First-principles data

LiCoN (lithium cobalt nitride) in Pmn21, +4.5% biaxial strain in the (010) plane, other dimensions held by DFT (PBEsol) -> density of states N(E) averaged over approximately EF ± 0.2 eV 0.591 states/eV per atom, strain energy 28.01 meV per atom, avg. in-plane stress (+ = tension) 9.693 GPa
Y-Cu-Al compound YCu3Al2 in P6/mmm by optB88-vdW -> density of states N(E) averaged over approximately EF ± 0.2 eV 0.485 states/eV per atom
Nb in Im-3m, -3% uniaxial strain along [001], other dimensions held by BEEF-vdW -> density of states N(E) averaged over approximately EF ± 0.2 eV 1.556 states/eV per atom, mean carrier speed at the Fermi energy 5.429 10⁵ m/s, strain energy 14.17 meV per atom, uniaxial stress σ (positive in tension) -7.867 GPa
TaNbAsP in Pmm2, -1% biaxial strain in the (001) plane by r²SCAN-L -> density of states N(E) averaged over approximately EF ± 0.2 eV 0.121 states/eV per atom, strain energy 3.907 meV per atom, avg. in-plane stress (+ = tension) -3.579 GPa
anti-NiAs-type NbN, at 10 GPa by DFT (PBEsol) -> density of states N(E) averaged over approximately EF ± 0.2 eV 0.196 states/eV per atom, mean carrier speed at the Fermi energy 4.958 10⁵ m/s, Hill shear modulus 227.5 GPa, VRH Young's modulus 570.2 GPa, C11 675.6 GPa, C12 264.0 GPa; vs experiment: NbN (hexagonal) at ambient pressure: Young's modulus 480 GPa; NbN (phase not stated) at ambient pressure: shear modulus 156 GPa (isotropic average)
Cr-Al compound CrAl4 in I4/m by HSE06 hybrid DFT -> density of states N(E) averaged over approximately EF ± 0.2 eV 0.227 states/eV per atom, near-EF spin polarization -3.07 %, maximum site-projected spin moment 0.890 μB
beta-Sn, +1.2% uniaxial strain along [001] by SCAN -> density of states N(E) averaged over approximately EF ± 0.2 eV 0.458 states/eV per atom, mean carrier speed at the Fermi energy 12.97 10⁵ m/s
Hf3MoN4 (hafnium molybdenum nitride) in I4/mmm by HSE06 hybrid DFT -> density of states N(E) averaged over approximately EF ± 0.2 eV 0.391 states/eV per atom
Ti-In compound Ti5In2 in C2/m by r2SCAN meta-GGA -> density of states N(E) averaged over approximately EF ± 0.2 eV 0.894 states/eV per atom
VRh in P4/mmm, +2% uniaxial strain along [100], other dimensions held by r2SCAN meta-GGA -> density of states N(E) averaged over approximately EF ± 0.2 eV 1.078 states/eV per atom, mean carrier speed at the Fermi energy 4.369 10⁵ m/s, strain energy 6.947 meV per atom, uniaxial stress σ (positive in tension) 8.024 GPa
CaCo2Sn2 in I4/mmm, (100) surface, 4.2 Å film by MS1 -> density of states N(E) averaged over approximately EF ± 0.2 eV 0.764 states/eV per atom, near-EF spin polarization -11.52 %, maximum site-projected spin moment 1.779 μB
WReSeS3, sheet, -2% uniaxial strain along a shortest lattice vector by DFT-LDA -> density of states N(E) averaged over approximately EF ± 0.2 eV 0.454 states/eV per atom